Simulation summary

## Zr3Os2Cd2 (space group I4/mmm)
r2SCAN meta-GGA results
net moment m per formula unit: 0.00 μ_B

## MnHClF2 (space group P21/m)
r²SCAN+U+rVV10 results
net moment per formula unit: 0.00 μB

## GdSn (space group Pm-3m)
HSE06 hybrid DFT results
remark: another spin order may be lower
total magnetization: 7.51 μB per formula unit

## C30H30CoF6N6O2 (space group P-1)
r²SCAN+rVV10 results
net magnetic moment: 3.0 μB/formula unit

## wurtzite ZnO
PBE0 results
total spin moment: 0.00 μB/formula unit

## 1T-HfSe2
r2SCAN meta-GGA results
net moment per formula unit: 0.00 μB

## NbMoO2 (space group Pmn21)
r2SCAN meta-GGA results
remark: the magnetic order is undecided
total magnetic moment per formula unit: 0.73 μB

## Ti3Rh2Pd (space group P4/mmm)
DFT (PBEsol) results
net magnetic moment: 0.26 μB per formula unit